DFT results

B20 RhSn by r²SCAN -> Cv(50 K) 17.0 J/(mol K), Cv(100 K) 35.6 J/(mol K), Cv(200 K) 45.6 J/(mol K), Cv(298 K) 47.8 J/(mol K), Cv(600 K) 49.4 J/(mol K), Cv(1000 K) 49.8 J/(mol K)
orthorhombic SrAl4O7 (Pmn2_1) by r²SCAN -> Cv(50 K) 35 J/(mol K), Cv(100 K) 80 J/(mol K), Cv(200 K) 151 J/(mol K), Cv(298 K) 200 J/(mol K), Cv(600 K) 264 J/(mol K), Cv(1000 K) 286 J/(mol K)
tetragonal CaTiRhP2 (I-4m2), with the lattice vectors of CaMnRhP2 by PBEsol+DMFT -> linear specific heat coefficient γ 16.785 mJ/(mol K²)
tetragonal La2IrPd3Ge4 (P4mm) by r²SCAN -> convex hull distance ΔE_hull 4 meV/atom, cohesive energy Ec 5.16 eV per atom, total DOS at the Fermi energy 0.55 per eV per atom, bare Sommerfeld coefficient 13.0 mJ/(mol K²), density ρ 9.28 g/cm3, formation energy E_f calculated with spin–orbit coupling (SOC) -0.881 eV per atom
monoclinic Li2NiGeO4 (P2/c) by harmonic phonons (r2SCAN, with PBEsol+U's Born charges) -> edge wavenumber ratio ν_high/ν_low for the first gap in the r2SCAN lattice vibration spectrum (1 in the absence of a gap) 1, phonon zero-point energy computed with the r2SCAN functional 71.1 meV/atom, r2SCAN phonon entropy Sph(298 K) 124.8 J/(mol K), molar heat capacity at constant volume at 298 K (harmonic, r²SCAN) 148.8 J/(mol K), r2SCAN harmonic volumetric specific heat at 298 K 3.57 MJ/(m³·K)
monoclinic Ba(BrO3)2·H2O (C2/c) by r²SCAN -> Cv(50 K) 67 J/(mol K), Cv(100 K) 120 J/(mol K), Cv(200 K) 179 J/(mol K), Cv(298 K) 212 J/(mol K), Cv(600 K) 256 J/(mol K), Cv(1000 K) 274 J/(mol K) [lab value: heat capacity 53.5 cal/(mol K) for Ba(BrO3)2(H2O) (298 K)]
tetragonal Fe2RhAu (I4/mmm) by r²SCAN -> convex hull distance ΔE_hull 94 meV/atom, cohesive energy Ec 4.60 eV per atom, total DOS at the Fermi energy 0.58 per eV per atom, bare Sommerfeld coefficient 5.44 mJ/(mol K²), density ρ 12.19 g/cm3, formation energy E_f calculated with spin–orbit coupling (SOC) -0.072 eV per atom
tetragonal La2CoIn (P4/mmm) by r²SCAN -> convex hull distance ΔE_hull 93 meV/atom, cohesive energy Ec 4.03 eV per atom, total DOS at the Fermi energy 0.62 per eV per atom, bare Sommerfeld coefficient 5.84 mJ/(mol K²), density ρ 6.92 g/cm3
monoclinic Y2CoMnCSi2 (Cm), -3% strain applied along the [001] axis by PBEsol+DMFT -> linear specific heat coefficient γ 6.461 mJ/(mol K²)
tetragonal TaPd (P4/nmm) by PBEsol+DMFT -> linear specific heat coefficient γ 2.246 mJ/(mol K²)
NbPdSi (Pnma), +2% uniaxial strain along [100], other dimensions held by PBEsol+DMFT -> linear specific heat coefficient γ 4.668 mJ/(mol K²)
monoclinic NiIr3 (C2/m) by r²SCAN -> convex hull distance ΔE_hull 18 meV/atom, cohesive energy Ec 6.50 eV per atom, total DOS at the Fermi energy 0.92 per eV per atom, bare Sommerfeld coefficient 8.68 mJ/(mol K²), density ρ 19.6 g/cm3, formation energy E_f calculated with spin–orbit coupling (SOC) 0.000 eV per atom
tetragonal Hf2Cu2Al (P4/mbm) by r²SCAN -> convex hull distance ΔE_hull 22 meV/atom, cohesive energy Ec 5.13 eV per atom, total DOS at the Fermi energy 0.49 per eV per atom, bare Sommerfeld coefficient 5.70 mJ/(mol K²), density ρ 10.24 g/cm3, formation energy E_f calculated with spin–orbit coupling (SOC) -0.315 eV per atom
MgZnZrO4 (Imma) by r²SCAN -> Cv(50 K) 16.1 J/(mol K), Cv(100 K) 48.3 J/(mol K), Cv(200 K) 105.0 J/(mol K), Cv(298 K) 135.1 J/(mol K), Cv(600 K) 163.1 J/(mol K), Cv(1000 K) 170.1 J/(mol K)
orthorhombic La2Ir2Ga (Immm) by r²SCAN -> convex hull distance ΔE_hull 40 meV/atom, cohesive energy Ec 5.80 eV per atom, total DOS at the Fermi energy 0.65 per eV per atom, bare Sommerfeld coefficient 7.65 mJ/(mol K²), density ρ 10.94 g/cm3, formation energy E_f calculated with spin–orbit coupling (SOC) -0.798 eV per atom
tetragonal V7Cu (I4/mmm) by PBEsol+DMFT -> linear specific heat coefficient γ 32.552 mJ/(mol K²)
tetragonal Co4Pt3 (I4/mmm) by PBEsol+DMFT -> linear specific heat coefficient γ 165.13 mJ/(mol K²)
rhombohedral Ca2RhSi (R3m) by r2SCAN+rVV10 -> convex hull distance ΔE_hull 75 meV/atom, cohesive energy Ec 4.39 eV per atom, total DOS at the Fermi energy 0.70 per eV per atom, bare Sommerfeld coefficient 6.60 mJ/(mol K²), density ρ 3.19 g/cm3
monoclinic PdCuAs6 (C2/m) by r²SCAN -> convex hull distance ΔE_hull 49 meV/atom, cohesive energy Ec 3.24 eV per atom, total DOS at the Fermi energy 0.45 per eV per atom, bare Sommerfeld coefficient 8.56 mJ/(mol K²), density ρ 6.39 g/cm3
tetragonal Nb2Pd (I4/mcm), -2.4% equibiaxial strain in (001) by PBEsol+DMFT -> linear specific heat coefficient γ 10.320 mJ/(mol K²)
VO (P-62m) by PBEsol+DMFT -> linear specific heat coefficient γ 13.870 mJ/(mol K²)
orthorhombic Gd3AlO6 (Cmc2_1) by r²SCAN -> S_vib(50 K) 15 J/(mol K), S_vib(100 K) 54 J/(mol K), S_vib(200 K) 137 J/(mol K), S_vib(298 K) 207 J/(mol K), S_vib(600 K) 359 J/(mol K), S_vib(1000 K) 480 J/(mol K)
orthorhombic CaAgGe (Imm2) by r²SCAN -> convex hull distance ΔE_hull 8 meV/atom, cohesive energy Ec 3.47 eV per atom, total DOS at the Fermi energy 0.30 per eV per atom, bare Sommerfeld coefficient 2.10 mJ/(mol K²), density ρ 5.72 g/cm3
amorphous In0.31Sn0.27Ga0.23Zn0.19O1.54 by r2SCAN+rVV10 (remark: a learned potential made the glass) -> lattice vibrational entropy at 300 K 2.54 k_B per atom, zero-point energy (ZPE) 64.8 meV/atom